Calculated properties

| Crystal | Symmetry | Functional | Plasma frequency ωp [eV] | Root-mean-square Fermi velocity [×10⁵ m/s] | ρ·λ [×10⁻¹⁶ Ω m²] | Minimum plasma frequency [eV] | Maximum plasma frequency [eV] | Figure of merit ρλ along the optimal transport axis [×10⁻¹⁶ Ω m²] |
|---|---|---|---|---|---|---|---|---|
| rhombohedral Y5La3S8 | R-3m, no. 166 | r2SCAN | 5.46 | 7.32 | 12.9 | 5.39 | 5.58 | 12.2 |
| orthorhombic YCa2Te3 | Immm, no. 71 | r2SCAN+rVV10 | 3.35 | 6.09 | 27.7 | 3.05 | 3.50 | 24.9 |
| rhombohedral Co2FeHf4 | R-3m, no. 166 | r2SCAN | 2.90 | 3.14 | 20.1 | 2.81 | 2.95 | 19.7 |
| Sc5Al3 | I4/mmm | r2SCAN | 1.71 | 2.17 | 42.5 | 1.40 | 1.85 | 39.6 |
| orthorhombic GaNi2Mg6 | Immm, no. 71 | r2SCAN | 4.16 | 5.23 | 16.2 | 3.71 | 4.47 | 14.4 |
| tetragonal AgY2O4 | I4/mmm, no. 139 | r2SCAN | 3.66 | 9.75 | 35.6 | 0.01 | 4.49 | 23.7 |
| tetragonal Mo4VTa3 | P4/mmm, no. 123 | r2SCAN | 7.33 | 7.30 | 7.39 | 6.62 | 7.67 | 6.73 |
| tetragonal AlPt3La2Ge4 | P-4m2, no. 115 | r2SCAN | 4.49 | 6.73 | 17.6 | 3.04 | 5.06 | 14.3 |
| Y2Pt4GaAl3 | P-4m2 | r2SCAN | 4.02 | 4.71 | 15.9 | 2.53 | 4.59 | 12.3 |
| orthorhombic Rh6Y5Ca | Immm, no. 71 | r2SCAN | 4.84 | 7.05 | 15.4 | 4.67 | 4.94 | 14.9 |
| Ca2ZnAl2 | C2/m | r2SCAN | 3.64 | 4.47 | 18.0 | 2.93 | 4.26 | 13.6 |
| CaNi3RhC | P6/mmm | r2SCAN | 2.26 | 2.15 | 22.8 | 1.94 | 2.79 | 14.9 |
| rhombohedral NiCo | R-3m, no. 166 | r2SCAN | 7.53 | 4.80 | 5.06 | 6.76 | 7.89 | 4.37 |
| monoclinic HfLa2CaAs4 | P2/m, no. 10 | r2SCAN+rVV10 | 1.57 | 4.49 | 93.1 | 1.46 | 1.63 | 88.0 |
| Pd4CuAg4 | I4/mmm | r2SCAN | 5.92 | 8.45 | 12.2 | 5.83 | 5.96 | 12.0 |
| monoclinic Hf4ON | P21/c, no. 14 | r2SCAN | 3.16 | 3.68 | 19.1 | 2.46 | 3.84 | 13.6 |
| tetragonal Sn3InPt12 | P4/mmm, no. 123 | r2SCAN | 2.24 | 2.85 | 30.1 | 1.99 | 2.35 | 27.6 |
| tetragonal GaPd5Te | P4/mmm, no. 123 | r2SCAN | 3.43 | 3.89 | 18.6 | 3.42 | 3.47 | 17.9 |
| rhombohedral Al6ZnPdBa2 | R-3m, no. 166 | r2SCAN | 3.65 | 6.61 | 25.1 | 3.25 | 3.84 | 22.6 |
| rhombohedral Al7Ag2La3 | R-3m, no. 166 | r2SCAN | 3.33 | 4.62 | 23.2 | 2.81 | 3.57 | 20.0 |
| SrPd2Al3 | P6/mmm | r2SCAN | 4.13 | 5.34 | 17.3 | 3.54 | 5.11 | 13.0 |
| hexagonal GaIr2Mg4Si | P-6m2, no. 187 | r2SCAN | 5.23 | 5.83 | 12.7 | 2.35 | 6.19 | 9.95 |
| tetragonal Ga2CuPdSr | I-4m2, no. 119 | r2SCAN | 5.36 | 7.47 | 13.3 | 4.99 | 5.53 | 11.8 |
| La2Zn4GaGe3 | P-4m2 | r2SCAN | 4.04 | 8.02 | 26.0 | 2.04 | 4.73 | 19.7 |
| Cs7Au4At | Cm | r2SCAN | 1.40 | 2.34 | 63.5 | 0.66 | 2.18 | 27.6 |
| Hf2PdAl3 | P63/mmc | r2SCAN | 3.53 | 3.69 | 15.8 | 2.98 | 4.43 | 10.3 |
| V5MoMn4 | P4/mmm | r2SCAN | 3.26 | 3.57 | 19.0 | 0.93 | 3.94 | 13.3 |
| monoclinic SnTlAsTe3 | P21/m, no. 11 | r2SCAN+rVV10 | 1.05 | 3.37 | 158 | 0.79 | 1.16 | 124 |
| Y2PtAl6Si4 | R-3m | r2SCAN | 3.94 | 7.35 | 24.5 | 1.91 | 4.63 | 17.9 |
| monoclinic Fe2CoNiSr4O12 | Cm, no. 8 | r2SCAN+U | 2.37 | 3.50 | 38.7 | 2.30 | 2.45 | 35.1 |
| monoclinic AuPdO2 | C2/m, no. 12 | r2SCAN | 0.49 | 1.37 | 307 | 0.42 | 0.57 | 235 |
| tetragonal Al2Zn2Pr | I4/mmm, no. 139 | r2SCAN | 4.90 | 7.97 | 17.7 | 3.81 | 5.35 | 15.8 |